## Sc3Zr4Ti (space group Pmm2)
r²SCAN results
Sc 3d contribution to N(EF) in states per eV per Sc atom: 0.78
Zr 4d contribution to N(EF) in states per eV per Zr atom: 1.00
Ti 3d contribution to N(EF) in states per eV per Ti atom: 0.88

## ZnMg5Y6 (space group No. 65)
r²SCAN results
Y 4d contribution to N(EF) in states per eV per Y atom: 1.73
Zn 3d contribution to N(EF) in states per eV per Zn atom: 0.029

## Pd2CaSr2 (space group No. 127)
r²SCAN results
Sr 4d contribution to N(EF) in states per eV per Sr atom: 0.27
Ca 3d contribution to N(EF) in states per eV per Ca atom: 0.20
Pd 4d contribution to N(EF) in states per eV per Pd atom: 0.054

## Al4AuCu15 (space group No. 123)
r²SCAN results
Cu 3d contribution to N(EF) in states per eV per Cu atom: 0.11
Au 5d contribution to N(EF) in states per eV per Au atom: 0.091
Al 3p contribution to N(EF) in states per eV per Al atom: 0.52

## CuRhCa2 (space group No. 11)
r²SCAN results
Ca 3d contribution to N(EF) in states per eV per Ca atom: 0.25
Rh 4d contribution to N(EF) in states per eV per Rh atom: 0.39
Cu 3d contribution to N(EF) in states per eV per Cu atom: 0.086

## Ru2MnTi3 (space group No. 123)
r²SCAN results
Ti 3d contribution to N(EF) in states per eV per Ti atom: 0.25
Mn 3d contribution to N(EF) in states per eV per Mn atom: 0.52
Ru 4d contribution to N(EF) in states per eV per Ru atom: 0.099

## Am2CeO4 (space group No. 55)
r2SCAN+U results
Ce 5d contribution to N(EF) in states per eV per Ce atom: 0.031
Ce 4f contribution to N(EF) in states per eV per Ce atom: 3.00
Am 6d contribution to N(EF) in states per eV per Am atom: 0.047
Am 5f contribution to N(EF) in states per eV per Am atom: 2.20
O 2p contribution to N(EF) in states per eV per O atom: 0.082

## InCu2La (space group No. 51)
r²SCAN results
La 5d contribution to N(EF) in states per eV per La atom: 1.25
La 4f contribution to N(EF) in states per eV per La atom: 0.096
Cu 3d contribution to N(EF) in states per eV per Cu atom: 0.16
In 5s contribution to N(EF) in states per eV per In atom: 0.059
In 5p contribution to N(EF) in states per eV per In atom: 0.76

## Ag2PtBa4 (space group No. 12)
r²SCAN results
Ba 5d contribution to N(EF) in states per eV per Ba atom: 0.64
Pt 5d contribution to N(EF) in states per eV per Pt atom: 0.051
Ag 4d contribution to N(EF) in states per eV per Ag atom: 0.022

## Ni2ZnGe (space group P4/mmm)
r²SCAN results
Ni 3d contribution to N(EF) in states per eV per Ni atom: 0.51
Zn 3d contribution to N(EF) in states per eV per Zn atom: 0.010
Ge 4s contribution to N(EF) in states per eV per Ge atom: 0.060
Ge 4p contribution to N(EF) in states per eV per Ge atom: 0.35

## Mg3Ga6Al (space group Immm)
r²SCAN results
Ga 4s contribution to N(EF) in states per eV per Ga atom: 0.092
Ga 4p contribution to N(EF) in states per eV per Ga atom: 0.30
Al 3p contribution to N(EF) in states per eV per Al atom: 0.27

## Ca2Pd4GeSb3 (space group P-4m2)
r²SCAN results
Ca 3d contribution to N(EF) in states per eV per Ca atom: 0.33
Pd 4d contribution to N(EF) in states per eV per Pd atom: 0.35
Ge 4s contribution to N(EF) in states per eV per Ge atom: 0.15
Ge 4p contribution to N(EF) in states per eV per Ge atom: 0.40
Sb 5s contribution to N(EF) in states per eV per Sb atom: 0.057
Sb 5p contribution to N(EF) in states per eV per Sb atom: 0.61

## Sc8GeAs5 (space group No. 82)
r²SCAN results
Sc 3d contribution to N(EF) in states per eV per Sc atom: 0.93
Ge 4s contribution to N(EF) in states per eV per Ge atom: 0.006
Ge 4p contribution to N(EF) in states per eV per Ge atom: 0.15
As 4s contribution to N(EF) in states per eV per As atom: 0.005
As 4p contribution to N(EF) in states per eV per As atom: 0.096

## Sn6As2Te3S (space group C2/m)
r2SCAN+rVV10 results
S 3p contribution to N(EF) in states per eV per S atom: 0.18

## Ni2EuGe2 (space group No. 139)
r²SCAN results
Eu 5d contribution to N(EF) in states per eV per Eu atom: 0.57
Eu 4f contribution to N(EF) in states per eV per Eu atom: 1.07
Ni 3d contribution to N(EF) in states per eV per Ni atom: 0.80
Ge 4s contribution to N(EF) in states per eV per Ge atom: 0.039
Ge 4p contribution to N(EF) in states per eV per Ge atom: 0.42

## Ti4LaBa3O12 (space group No. 123)
r2SCAN+U results
Ba 5d contribution to N(EF) in states per eV per Ba atom: 0.019
La 5d contribution to N(EF) in states per eV per La atom: 0.032
La 4f contribution to N(EF) in states per eV per La atom: 0.039
Ti 3d contribution to N(EF) in states per eV per Ti atom: 0.66
O 2p contribution to N(EF) in states per eV per O atom: 0.017

## Au2ScCa (space group No. 123)
r²SCAN results
Ca 3d contribution to N(EF) in states per eV per Ca atom: 0.52
Sc 3d contribution to N(EF) in states per eV per Sc atom: 0.90
Au 5d contribution to N(EF) in states per eV per Au atom: 0.075

## TmFe2B2 (space group I4/mmm)
r²SCAN results
Tm 5d contribution to N(EF) in states per eV per Tm atom: 0.28
Fe 3d contribution to N(EF) in states per eV per Fe atom: 0.36
B 2p contribution to N(EF) in states per eV per B atom: 0.20

## Zr2PdAs2 (space group P63/mmc)
r²SCAN results
Zr 4d contribution to N(EF) in states per eV per Zr atom: 0.28
Pd 4d contribution to N(EF) in states per eV per Pd atom: 0.042
As 4s contribution to N(EF) in states per eV per As atom: 0.010
As 4p contribution to N(EF) in states per eV per As atom: 0.028

## AlCr4S8 (space group F-43m)
r²SCAN results
Al 3p contribution to N(EF) in states per eV per Al atom: 0.006
Cr 3d contribution to N(EF) in states per eV per Cr atom: 0.88
S 3p contribution to N(EF) in states per eV per S atom: 0.65

## ZrTiSbAs (space group P63mc)
r²SCAN results
Zr 4d contribution to N(EF) in states per eV per Zr atom: 0.47
Ti 3d contribution to N(EF) in states per eV per Ti atom: 0.75
Sb 5s contribution to N(EF) in states per eV per Sb atom: 0.005
Sb 5p contribution to N(EF) in states per eV per Sb atom: 0.042
As 4s contribution to N(EF) in states per eV per As atom: 0.001
As 4p contribution to N(EF) in states per eV per As atom: 0.025

## Pd5Lu3 (space group No. 63)
r²SCAN results
Lu 5d contribution to N(EF) in states per eV per Lu atom: 0.39
Lu 4f contribution to N(EF) in states per eV per Lu atom: 0.001
Pd 4d contribution to N(EF) in states per eV per Pd atom: 0.099

## MgPdPtAu (space group Pmmm)
r²SCAN results
Pd 4d contribution to N(EF) in states per eV per Pd atom: 0.43
Pt 5d contribution to N(EF) in states per eV per Pt atom: 0.64
Au 5d contribution to N(EF) in states per eV per Au atom: 0.19

## PtRh5Sc6 (space group No. 65)
r²SCAN results
Sc 3d contribution to N(EF) in states per eV per Sc atom: 0.30
Rh 4d contribution to N(EF) in states per eV per Rh atom: 0.38
Pt 5d contribution to N(EF) in states per eV per Pt atom: 0.27

## Ir3Si4 (space group No. 62)
r²SCAN results
Ir 5d contribution to N(EF) in states per eV per Ir atom: 0.10
Si 3p contribution to N(EF) in states per eV per Si atom: 0.081

## Au3Cu2 (space group No. 139)
r²SCAN results
Cu 3d contribution to N(EF) in states per eV per Cu atom: 0.099
Au 5d contribution to N(EF) in states per eV per Au atom: 0.092

## GaAu2Mg3Ca2 (space group No. 8)
r²SCAN results
Ca 3d contribution to N(EF) in states per eV per Ca atom: 0.51
Au 5d contribution to N(EF) in states per eV per Au atom: 0.053
Ga 4s contribution to N(EF) in states per eV per Ga atom: 0.036
Ga 4p contribution to N(EF) in states per eV per Ga atom: 0.79

## Ir3RhSr2As4 (space group No. 115)
r²SCAN results
Sr 4d contribution to N(EF) in states per eV per Sr atom: 0.29
Rh 4d contribution to N(EF) in states per eV per Rh atom: 0.74
Ir 5d contribution to N(EF) in states per eV per Ir atom: 0.46
As 4s contribution to N(EF) in states per eV per As atom: 0.020
As 4p contribution to N(EF) in states per eV per As atom: 0.30

## Ru4MnV3 (space group No. 47)
r²SCAN results
V 3d contribution to N(EF) in states per eV per V atom: 1.16
Mn 3d contribution to N(EF) in states per eV per Mn atom: 0.23
Ru 4d contribution to N(EF) in states per eV per Ru atom: 0.34

## Sc4SnAsSe2 (space group P2/m)
r²SCAN results
Sc 3d contribution to N(EF) in states per eV per Sc atom: 0.48
Sn 5s contribution to N(EF) in states per eV per Sn atom: 0.002
Sn 5p contribution to N(EF) in states per eV per Sn atom: 0.15
As 4s contribution to N(EF) in states per eV per As atom: 0.003
As 4p contribution to N(EF) in states per eV per As atom: 0.052
Se 4p contribution to N(EF) in states per eV per Se atom: 0.052

## In2AgNb (space group No. 123)
r²SCAN results
Nb 4d contribution to N(EF) in states per eV per Nb atom: 0.69
Ag 4d contribution to N(EF) in states per eV per Ag atom: 0.033
In 5s contribution to N(EF) in states per eV per In atom: 0.014
In 5p contribution to N(EF) in states per eV per In atom: 0.089

## Pb4Rb3F12 (space group No. 204)
r²SCAN results
Pb 6s contribution to N(EF) in states per eV per Pb atom: 0.31
Pb 6p contribution to N(EF) in states per eV per Pb atom: 0.026
F 2p contribution to N(EF) in states per eV per F atom: 0.14